DFT results

Mn(OH)F [R3m] by r²SCAN+U+rVV10 shifted to the HSE06 gap -> threshold energy for direct absorption of 1 per micrometer 4.59 eV, calculated optical absorption onset relative to E$_g$ 0.57 eV, threshold energy for direct absorption of 10 per micrometer 6.34 eV, optical absorption coefficient for vertical transitions at a wavelength of 589 nm 0.00 per μm, ideal solar cell efficiency for a 0.5 μm thick absorber with direct absorption only 0.0 %
NaMoO(P2O7) [P212121] by r²SCAN+U shifted to the HSE06 gap -> threshold energy for direct absorption of 1 per micrometer 3.45 eV, calculated optical absorption onset relative to E$_g$ 0.12 eV, threshold energy for direct absorption of 10 per micrometer 4.74 eV, optical absorption coefficient for vertical transitions at a wavelength of 589 nm 0.00 per μm, ideal solar cell efficiency for a 0.5 μm thick absorber with direct absorption only 0.7 %
thallium(I) fluoride [P4/nmm, #129] by r²SCAN+rVV10 shifted to the HSE06 gap -> threshold energy for direct absorption of 1 per micrometer 3.85 eV, calculated optical absorption onset relative to E$_g$ 0.24 eV, threshold energy for direct absorption of 10 per micrometer 3.96 eV, optical absorption coefficient for vertical transitions at a wavelength of 589 nm 0.00 per μm, ideal solar cell efficiency for a 0.5 μm thick absorber with direct absorption only 0.2 %
(C$_4$H$_6$O$_4$)(CH$_4$N$_2$S)$_2$ [P$\bar{1}$, #2] by r²SCAN+rVV10 shifted to the HSE06 gap -> threshold energy for direct absorption of 1 per micrometer 3.76 eV, calculated optical absorption onset relative to E$_g$ 0.09 eV, threshold energy for direct absorption of 10 per micrometer 3.87 eV, optical absorption coefficient for vertical transitions at a wavelength of 589 nm 0.00 per μm, ideal solar cell efficiency for a 0.5 μm thick absorber with direct absorption only 0.4 %
HoTmO$_2$(CN$_2$) [P3m1, #156] by r²SCAN shifted to the HSE06 gap (remark: 4f levels left out) -> threshold energy for direct absorption of 1 per micrometer 6.09 eV, calculated optical absorption onset relative to E$_g$ 0.85 eV, threshold energy for direct absorption of 10 per micrometer 6.44 eV, optical absorption coefficient for vertical transitions at a wavelength of 589 nm 0.00 per μm, ideal solar cell efficiency for a 0.5 μm thick absorber with direct absorption only 0.0 %
EuSi$_6$ON$_8$ [Imm2, #44] by r²SCAN shifted to the HSE06 gap -> threshold energy for direct absorption of 1 per micrometer 4.27 eV, calculated optical absorption onset relative to E$_g$ 0.59 eV, threshold energy for direct absorption of 10 per micrometer 4.97 eV, optical absorption coefficient for vertical transitions at a wavelength of 589 nm 0.00 per μm, ideal solar cell efficiency for a 0.5 μm thick absorber with direct absorption only 0.0 %
YFeGe2O7 [C2/m] by r²SCAN+U shifted to the HSE06 gap -> threshold energy for direct absorption of 1 per micrometer 4.22 eV, calculated optical absorption onset relative to E$_g$ 0.04 eV, threshold energy for direct absorption of 10 per micrometer 4.41 eV, optical absorption coefficient for vertical transitions at a wavelength of 589 nm 0.00 per μm, ideal solar cell efficiency for a 0.5 μm thick absorber with direct absorption only 0.0 %
Am2O2(CO3) [Cmcm] by r²SCAN shifted to the HSE06 gap -> threshold energy for direct absorption of 1 per micrometer 2.93 eV, calculated optical absorption onset relative to E$_g$ 0.00 eV, threshold energy for direct absorption of 10 per micrometer 3.19 eV, optical absorption coefficient for vertical transitions at a wavelength of 589 nm 0.00 per μm, ideal solar cell efficiency for a 0.5 μm thick absorber with direct absorption only 5.4 %
NaCaBiF₆ (sodium calcium bismuth fluoride) [No. 143] by r²SCAN shifted to the HSE06 gap -> threshold energy for direct absorption of 1 per micrometer 6.98 eV, calculated optical absorption onset relative to E$_g$ 0.47 eV, threshold energy for direct absorption of 10 per micrometer 7.01 eV, optical absorption coefficient for vertical transitions at a wavelength of 589 nm 0.00 per μm, ideal solar cell efficiency for a 0.5 μm thick absorber with direct absorption only 0.0 %
Tl$_3$NbBr$_2$F$_6$ [P$\bar{3}$m1, #164] by r²SCAN shifted to the HSE06 gap -> threshold energy for direct absorption of 1 per micrometer 3.19 eV, calculated optical absorption onset relative to E$_g$ 0.62 eV, threshold energy for direct absorption of 10 per micrometer 4.17 eV, optical absorption coefficient for vertical transitions at a wavelength of 589 nm 0.00 per μm, ideal solar cell efficiency for a 0.5 μm thick absorber with direct absorption only 2.7 %
bismuth indate [R$\bar{3}$, #148] by r²SCAN shifted to the HSE06 gap -> threshold energy for direct absorption of 1 per micrometer 3.12 eV, calculated optical absorption onset relative to E$_g$ 0.27 eV, threshold energy for direct absorption of 10 per micrometer 4.01 eV, optical absorption coefficient for vertical transitions at a wavelength of 589 nm 0.00 per μm, ideal solar cell efficiency for a 0.5 μm thick absorber with direct absorption only 3.4 %
C6H6ClCuNO3 [P-1] by r²SCAN+rVV10 shifted to the HSE06 gap -> threshold energy for direct absorption of 1 per micrometer 3.40 eV, calculated optical absorption onset relative to E$_g$ 0.14 eV, threshold energy for direct absorption of 10 per micrometer 4.68 eV, optical absorption coefficient for vertical transitions at a wavelength of 589 nm 0.00 per μm, ideal solar cell efficiency for a 0.5 μm thick absorber with direct absorption only 1.7 %
SnTc2F8 [C2/m] by r²SCAN+rVV10 shifted to the HSE06 gap -> threshold energy for direct absorption of 1 per micrometer 3.20 eV, calculated optical absorption onset relative to E$_g$ 0.05 eV, threshold energy for direct absorption of 10 per micrometer 3.32 eV, optical absorption coefficient for vertical transitions at a wavelength of 589 nm 0.00 per μm, ideal solar cell efficiency for a 0.5 μm thick absorber with direct absorption only 2.8 %
UP₂O₇ [No. 1] by r²SCAN+U shifted to the HSE06 gap -> threshold energy for direct absorption of 1 per micrometer 5.64 eV, calculated optical absorption onset relative to E$_g$ 2.19 eV, threshold energy for direct absorption of 10 per micrometer 6.10 eV, optical absorption coefficient for vertical transitions at a wavelength of 589 nm 0.00 per μm, ideal solar cell efficiency for a 0.5 μm thick absorber with direct absorption only 0.5 %
SrLa2Sc2O7 [I4/mmm] by r²SCAN shifted to the HSE06 gap -> threshold energy for direct absorption of 1 per micrometer 5.45 eV, calculated optical absorption onset relative to E$_g$ 0.50 eV, threshold energy for direct absorption of 10 per micrometer 6.23 eV, optical absorption coefficient for vertical transitions at a wavelength of 589 nm 0.00 per μm, ideal solar cell efficiency for a 0.5 μm thick absorber with direct absorption only 0.0 %
Rb3SnS3 [C2/m] by r²SCAN+rVV10 shifted to the HSE06 gap -> threshold energy for direct absorption of 1 per micrometer 3.14 eV, calculated optical absorption onset relative to E$_g$ 0.03 eV, threshold energy for direct absorption of 10 per micrometer 3.38 eV, optical absorption coefficient for vertical transitions at a wavelength of 589 nm 0.00 per μm, ideal solar cell efficiency for a 0.5 μm thick absorber with direct absorption only 3.1 %
KSb$_2$(PO$_4$)(SO$_4$)$_2$ [P$\bar{1}$, #2] by r²SCAN shifted to the HSE06 gap -> threshold energy for direct absorption of 1 per micrometer 5.67 eV, calculated optical absorption onset relative to E$_g$ 0.05 eV, threshold energy for direct absorption of 10 per micrometer 5.71 eV, optical absorption coefficient for vertical transitions at a wavelength of 589 nm 0.00 per μm, ideal solar cell efficiency for a 0.5 μm thick absorber with direct absorption only 0.0 %
Rb$_2$CeMnO$_4$ [P2/m, #10] by r²SCAN+U shifted to the HSE06 gap -> threshold energy for direct absorption of 1 per micrometer 3.04 eV, calculated optical absorption onset relative to E$_g$ 0.13 eV, threshold energy for direct absorption of 10 per micrometer 4.75 eV, optical absorption coefficient for vertical transitions at a wavelength of 589 nm 0.00 per μm, ideal solar cell efficiency for a 0.5 μm thick absorber with direct absorption only 4.3 %
Na$_3$DyTm$_2$S$_6$ [C2/m, #12] by r²SCAN shifted to the HSE06 gap (remark: 4f levels left out) -> threshold energy for direct absorption of 1 per micrometer 4.12 eV, calculated optical absorption onset relative to E$_g$ 0.87 eV, threshold energy for direct absorption of 10 per micrometer 4.19 eV, optical absorption coefficient for vertical transitions at a wavelength of 589 nm 0.00 per μm, ideal solar cell efficiency for a 0.5 μm thick absorber with direct absorption only 0.0 %
CuZn$_2$(AsO$_4$)$_2$ [P$\bar{1}$, #2] by r²SCAN shifted to the HSE06 gap -> threshold energy for direct absorption of 1 per micrometer 4.10 eV, calculated optical absorption onset relative to E$_g$ 0.02 eV, threshold energy for direct absorption of 10 per micrometer 4.85 eV, optical absorption coefficient for vertical transitions at a wavelength of 589 nm 0.00 per μm, ideal solar cell efficiency for a 0.5 μm thick absorber with direct absorption only 0.0 %
CrMoF$_5$ [P2$_1$/c, #14] by r²SCAN+U shifted to the HSE06 gap -> threshold energy for direct absorption of 1 per micrometer 4.10 eV, calculated optical absorption onset relative to E$_g$ 0.13 eV, threshold energy for direct absorption of 10 per micrometer 5.06 eV, optical absorption coefficient for vertical transitions at a wavelength of 589 nm 0.00 per μm, ideal solar cell efficiency for a 0.5 μm thick absorber with direct absorption only 0.0 %
Ca2HgO2Cl2 [C2/m] by r²SCAN shifted to the HSE06 gap -> threshold energy for direct absorption of 1 per micrometer 5.32 eV, calculated optical absorption onset relative to E$_g$ 0.38 eV, threshold energy for direct absorption of 10 per micrometer 5.77 eV, optical absorption coefficient for vertical transitions at a wavelength of 589 nm 0.00 per μm, ideal solar cell efficiency for a 0.5 μm thick absorber with direct absorption only 0.0 %
C$_5$H$_6$N$_6$S$_4$ [P$\bar{1}$, #2] by r²SCAN+rVV10 shifted to the HSE06 gap -> threshold energy for direct absorption of 1 per micrometer 3.58 eV, calculated optical absorption onset relative to E$_g$ 0.15 eV, threshold energy for direct absorption of 10 per micrometer 4.09 eV, optical absorption coefficient for vertical transitions at a wavelength of 589 nm 0.00 per μm, ideal solar cell efficiency for a 0.5 μm thick absorber with direct absorption only 0.9 %
SnCl$_4$·8H$_2$O [C2/c, #15] by r²SCAN+rVV10 shifted to the HSE06 gap -> threshold energy for direct absorption of 1 per micrometer 5.28 eV, calculated optical absorption onset relative to E$_g$ 0.25 eV, threshold energy for direct absorption of 10 per micrometer 5.58 eV, optical absorption coefficient for vertical transitions at a wavelength of 589 nm 0.00 per μm, ideal solar cell efficiency for a 0.5 μm thick absorber with direct absorption only 0.0 %